Simulation summary

Within r2SCAN, Mn4WTa (space group F-43m) is found to have a unscreened plasma energy of free electrons of 1.92 eV, a lowest plasmon of 21.76 eV, a plasmonic quality −ε1/ε2 at 633 nm of 0.01, a sunlight absorbed by an opaque piece of 37 %, a daylight through a 10 nm film of 14 % and a mean interband ε2 from 800 to 2500 nm of 58. Al2Ni4Zr3 (space group C2/m) was studied in r2SCAN, where its unscreened plasma energy of free electrons equals 3.28 eV, its least unscreened plasma energy over polarisations equals 2.61 eV, its lowest plasmon equals 15.46 eV, its plasmonic quality −ε1/ε2 at 633 nm equals 0.14, its sunlight absorbed by an opaque piece equals 41 % and its daylight through a 10 nm film equals 25 %. Within r2SCAN, TaNbGaC (space group P-3m1) is found to have a unscreened plasma energy of free electrons of 4.72 eV, a least unscreened plasma energy over polarisations of 2.76 eV, a lowest plasmon of 20.28 eV, a sunlight absorbed by an opaque piece of 47 %, a daylight through a 10 nm film of 26 % and a width of hyperbolic range of 0.00 eV. Within r2SCAN, Al8Fe4Ce (space group I4/mmm) is found to have a unscreened plasma energy of free electrons of 2.32 eV, a least unscreened plasma energy over polarisations of 2.27 eV, a lowest plasmon of 16.74 eV, a sunlight absorbed by an opaque piece of 43 %, a daylight through a 10 nm film of 22 % and a width of hyperbolic range of 0.00 eV. Within r2SCAN, CaAu6In2 (space group C2/m) is found to have a unscreened plasma energy of free electrons of 5.44 eV, a least unscreened plasma energy over polarisations of 5.06 eV, a lowest plasmon of 10.60 eV, a plasmonic quality −ε1/ε2 at 633 nm of 0.72, a sunlight absorbed by an opaque piece of 28 % and a daylight through a 10 nm film of 22 %. Within r2SCAN, Sc4Co2CuGa (space group R-3m) is found to have a unscreened plasma energy of free electrons of 3.82 eV, a least unscreened plasma energy over polarisations of 3.53 eV, a lowest plasmon of 13.64 eV, a sunlight absorbed by an opaque piece of 47 %, a daylight through a 10 nm film of 32 % and a width of hyperbolic range of 0.00 eV. Within r2SCAN, Al4Au3MgCa2 (space group P-4m2) is found to have a unscreened plasma energy of free electrons of 5.76 eV, a least unscreened plasma energy over polarisations of 4.99 eV, a lowest plasmon of 12.69 eV, a plasmonic quality −ε1/ε2 at 633 nm of 1.0, a sunlight absorbed by an opaque piece of 31 % and a daylight through a 10 nm film of 41 %. Within r2SCAN, Al3Ga2Zn3 (space group Immm) is found to have a unscreened plasma energy of free electrons of 10.89 eV, a least unscreened plasma energy over polarisations of 10.11 eV, a lowest plasmon of 14.30 eV, a plasmonic quality −ε1/ε2 at 633 nm of 1.2, a sunlight absorbed by an opaque piece of 11 % and a daylight through a 10 nm film of 7 %. GaNiZr4 (space group I422) was studied in r2SCAN, where its unscreened plasma energy of free electrons equals 2.86 eV, its least unscreened plasma energy over polarisations equals 2.46 eV, its lowest plasmon equals 16.78 eV, its plasmonic quality −ε1/ε2 at 633 nm equals 0.31, its sunlight absorbed by an opaque piece equals 36 % and its daylight through a 10 nm film equals 25 %. W2Si (space group I4/mcm) was studied in r2SCAN, where its unscreened plasma energy of free electrons equals 5.59 eV, its least unscreened plasma energy over polarisations equals 4.84 eV, its lowest plasmon equals 23.83 eV, its sunlight absorbed by an opaque piece equals 41 %, its daylight through a 10 nm film equals 20 % and its width of hyperbolic range equals 0.00 eV. Within r2SCAN, Pt2Pd3Ta2 (space group C2/m) is found to have a unscreened plasma energy of free electrons of 3.52 eV, a least unscreened plasma energy over polarisations of 2.61 eV, a lowest plasmon of 23.24 eV, a sunlight absorbed by an opaque piece of 47 %, a daylight through a 10 nm film of 18 % and a width of hyperbolic range of 0.00 eV. Within r²SCAN+rVV10, La6SiP2S3 (space group C2/m) is found to have a unscreened plasma energy of free electrons of 3.63 eV, a least unscreened plasma energy over polarisations of 3.56 eV, a lowest plasmon of 12.00 eV, a sunlight absorbed by an opaque piece of 66 %, a daylight through a 10 nm film of 62 % and a width of hyperbolic range of 0.00 eV. Ga2PdIrSr (space group P4/nmm) was studied in r2SCAN, where its unscreened plasma energy of free electrons equals 4.38 eV, its least unscreened plasma energy over polarisations equals 3.51 eV, its lowest plasmon equals 12.61 eV, its plasmonic quality −ε1/ε2 at 633 nm equals 0.43, its sunlight absorbed by an opaque piece equals 36 % and its daylight through a 10 nm film equals 30 %. CrGaAl (space group P42/mmc) was studied in r2SCAN, where its unscreened plasma energy of free electrons equals 2.79 eV, its least unscreened plasma energy over polarisations equals 2.15 eV, its lowest plasmon equals 15.49 eV, its sunlight absorbed by an opaque piece equals 54 %, its daylight through a 10 nm film equals 18 % and its width of hyperbolic range equals 0.00 eV. Hf2WPd (space group P4/mmm) was studied in r2SCAN, where its unscreened plasma energy of free electrons equals 4.96 eV, its least unscreened plasma energy over polarisations equals 4.12 eV, its lowest plasmon equals 13.36 eV, its sunlight absorbed by an opaque piece equals 41 %, its daylight through a 10 nm film equals 20 % and its width of hyperbolic range equals 0.00 eV. Within r2SCAN, MgCa2Ba (space group P4mm) is found to have a unscreened plasma energy of free electrons of 2.63 eV, a least unscreened plasma energy over polarisations of 2.18 eV, a lowest plasmon of 8.29 eV, a plasmonic quality −ε1/ε2 at 633 nm of 1.1, a sunlight absorbed by an opaque piece of 32 % and a daylight through a 10 nm film of 55 %.